According to DFT (r2SCAN), LaAu2Sn3 (C2/m) has a nearest neighbours (Au–Sn) of 2.74 Å and a nearest neighbours (La–Sn) of 3.32 Å.
According to DFT (r2SCAN), SrRhTeO6 (P312) has a highest phonon frequency of 700 cm-1, a highest longitudinal phonon frequency at gamma of 696 cm-1, a mean phonon frequency of 373 cm-1, a Debye temperature of the mean phonon frequency of 716 K, a widest phonon gap of 98 cm-1 and a zero point energy of 69.4 meV/atom.